Calculated properties

crystal; symmetry; method; formation energy [eV atom⁻¹]
monoclinic ScPtP; No. 11; r2SCAN; -1.35